Computed values

Sr$_{6}$SSe$_{3}$Te$_{2}$ (C2/m, monoclinic) by hybrid DFT (HSE06) → cell volume (Z = 2) 779.6 Å³
Pt$_{2}$Mo (Immm, orthorhombic) by BEEF-vdW → cell volume 93.43 Å³, number of formula units Z 2
ScPrOS$_{2}$ (P4/nmm, tetragonal) by DFT (PBEsol) → cell volume 182.3 Å³, number of formula units Z 2
FeAs (F-43m, cubic) by PET-OMat-S (machine-learned potential) → cell volume 145.3 Å³, number of formula units Z 4